Compound & Space group & System & Theory & Remark & Result \\
\hline
high-pressure cubic PdF$_2$ & - & evaluated at temperature T = 300 K & r²SCAN & - & wavenumber below which vibrational modes carry 50% of the heat current 75 cm-1; wavenumber below which vibrational modes carry 90% of the heat current 151 cm-1 \\
tetragonal Cs$_2$KNp$_2$S$_7$ & #139 & - & r2SCAN+rVV10 & - & K quadrupolar coupling constant C$_Q$ (absolute value) 0.217 MHz; highest nuclear quadrupole resonance frequency of potassium 0.113 MHz \\
monoclinic ZrMoWO$_8$ & #8 & - & PBEsol & - & unit cell dimension a 9.714 angstrom; lattice parameter b 6.001 angstrom; lattice parameter c 6.318 angstrom; calculated density 4.557 g/cm^3; mean NN distance 1.803 angstrom; lattice angle β of the conventional cell 99.09 ° \\
ZrSiS (001)/InSiTe$_3$ (0001) & - & - & r2SCAN+rVV10 & - & shortest interatomic distance across the interface 3.61 angstrom; interface dipole 0.0774 eV \\
cubic TiV$_2$Ru & #216 & at p = 3 GPa & mBEEF & - & mean atomic volume 13.5 Å³/atom \\
FeCo4 & I4/m & - & PBEsol & doubtful & D(E) averaged from about 0.4 eV below to about 0.4 eV above E$_F$ 1.142 states/eV per atom; spin polarisation in the vicinity of the Fermi level -46.24 % \\
tetragonal Ba$_4$Sr$_4$Ca$_5$ (101) surface & #87 & film thickness 11.0 Å & r²SCAN & - & D(E) averaged from about 0.2 eV below to about 0.2 eV above E$_F$ 1.414 states/eV per atom \\
trigonal HgZnS$_2$ & #156 & - & LDA & - & direction-averaged hole mass m$_h$ (harmonic mean) 0.174 m_e; Voigt–Reuss–Hill shear modulus 23.67 GPa; aggregate Young's modulus Y (VRH) 64.07 GPa; elastic stiffness c11 97.86 GPa; elastic stiffness c12 55.39 GPa \\
tetragonal MnNi$_2$Rh & #123 & - & r²SCAN & - & average QTAIM atomic volume of Mn 10.0 Å^3; average QTAIM atomic volume of Ni 11.4 Å^3; average QTAIM atomic volume of Rh 15.6 Å^3 \\
alpha-GaF$_3$ & - & O-on-F substitution & r2SCAN with HSE06 band edges & - & emission linewidth at room temperature for hole capture by the -1 charge state 0.81 eV \\
Ho (0001)/Tb (0001) & - & - & r2SCAN+rVV10 & - & ideal work of separation 2.55 J/m2; shortest interatomic distance across the interface 3.50 angstrom; CPD -0.0216 eV \\
orthorhombic MoRuRhIr & #47 & - & r²SCAN & - & CIELAB lightness 87; a* 1; b* (CIELAB color) -1; metric chroma C*$_{ab}$ 1 \\